BaCa2MgSi2O8 (space group P-3), at a temperature of 600 K by r2SCAN => lattice thermal conductivity 2.0 W/(m K), isotopically pure lattice thermal conductivity 2.0 W/(m K), lattice thermal conductivity in 100 nm grains 1.8 W/(m K), lattice thermal diffusivity 0.65 mm²/s, isochoric heat capacity 3.01 MJ/(m³ K), heat capacity weighted anharmonic linewidth percent of frequency 4.7
ScMg5In2 (space group Amm2) by r2SCAN => bulk modulus 50 GPa
LaOS (space group Cmce) by r2SCAN => elastic constant (C11) 141 GPa, elastic constant (C12) 57.5 GPa, elastic constant (C13) 57.4 GPa, elastic constant (C22) 169 GPa, elastic constant (C23) 66.6 GPa, elastic constant (C33) 170 GPa
Rb2NaRhF6 (space group Fm-3m), electrons by r2SCAN+SOC => highest power factor over relaxation time (300 K) 14 ×10¹⁰ W/(m K² s), highest power factor over relaxation time (600 K) 21 ×10¹⁰ W/(m K² s), highest power factor over relaxation time (900 K) 21 ×10¹⁰ W/(m K² s)
4H-SiC, Nb-on-C substitution (Nb(C)), 2a (0, 0, 0.19) by DD-RSH-CAM => transition level above valence band (+2/+1) 1.54 eV, transition level below conduction band (+2/+1) 1.81 eV, transition level above valence band (+1/0) 2.57 eV, transition level below conduction band (+1/0) 0.79 eV, transition level above valence band (0/-1) 2.77 eV, transition level below conduction band (0/-1) 0.58 eV
Tl5CmS4 (space group C2/m) by r2SCAN+rVV10 shifted to the HSE06 gap => refractive index at long wavelengths 3.04, electronic permittivity 9.23, refractive index at 589 nm 3.97, birefringence at long wavelengths 0.111, birefringence at 589 nm 0.524, onset of direct absorption at 1 per μm 1.89 eV
HfZrNb2S8 (space group C2/m) by vdW-DF => density of states within about 0.4 eV of the Fermi level 0.373 states/eV per atom
Na2Mg2RuH8 (space group Pbam) by r2SCAN => highest polar longitudinal frequency 1754 cm-1
CdSO4 (space group Cmcm) by NEVPT2 => energy of Ni²⁺'s ³T2 band 0.69 eV, energy of Ni²⁺'s ³T1(F) band 1.21 eV, energy of Ni²⁺'s ³T1(P) band 2.95 eV
LaIr2 (space group Fd-3m), on the lattice of NdIr2 by PBEsol => lowest optical phonon at the zone centre (negative if imaginary) 52.37 cm⁻¹
Mn3Rh4Ge (space group I4/mmm) by r2SCAN => log moment slope with log volume 0.39, hydrostatic bulk modulus 187 GPa
CoTiN (space group P4/nmm) by r2SCAN => density 6.56 g/cm³, cohesive energy 5.94 eV/atom, states at Fermi level 0.408 per eV per atom
LiDyRhSb (space group F-43m) by HSE06 (remark: 4f levels left out) => calculated band gap 1.05 eV
La2MgPtO6 (space group R-3), hole transport by HSE06+SOC => Seebeck coefficient at 300 K (doping 1e+18 per cm³) 711 μV/K, Seebeck coefficient at 300 K (doping 1e+19 per cm³) 513 μV/K, Seebeck coefficient at 300 K (doping 1e+20 per cm³) 316 μV/K, Seebeck coefficient at 300 K (doping 1e+21 per cm³) 135 μV/K
La2MnPt3Ga4 (space group P-4m2) by r2SCAN => formation energy -0.95 eV/atom
Pnma YAlO3 (100) grown on Pca2_1 HfO2 (110) by r2SCAN+rVV10 => work of separation 2.41 J/m², shortest distance across 2.06 Å, interface dipole 0.28 eV
Sr2Pd3AuZn4 (space group P-4m2) by r2SCAN => mean Bader charge (Sr) 1.43 e, mean Bader charge (Pd) -0.87 e, mean Bader charge (Au) -0.86 e, mean Bader charge (Zn) 0.15 e
CoPtCu2Al4 (space group P4mm) by SevenNet-0 (machine-learned potential) (remark: without LO-TO splitting) => highest zone-center phonon frequency 344 cm-1
ordered Ta0.5Nb0.5Mo3 (space group P4/mmm), superlattice with 2/2 periodicity by r2SCAN => volume 16.2 Å³/atom
Ti2CoP (space group P21/m) by r2SCAN => mean Bader charge (Ti) 1.39 e, mean Bader charge (Co) -1.25 e, mean Bader charge (P) -1.54 e
γ-NaFeO2 by r2SCAN => mean spins with what they induce (Fe) 4.61 μB
YFe2O4 (space group P-1) by HSE06 => sizes of the largest moments within atomic spheres (Fe) 3.91 μB, sizes of the largest moments within atomic spheres (O) 0.20 μB
R-3m MgAl2Se4(0001) on Pn-3m Cu2O(111) by r2SCAN+rVV10 => work of separation 0.631 J/m², shortest distance across 1.83 Å, interface dipole -0.792 eV
LaNi4Au8 (space group I4/mmm) by r2SCAN => states at the Fermi level per eV per atom of its element (La 5d) 0.22, states at the Fermi level per eV per atom of its element (La 4f) 0.060, states at the Fermi level per eV per atom of its element (Ni 3d) 0.95, states at the Fermi level per eV per atom of its element (Au 5d) 0.093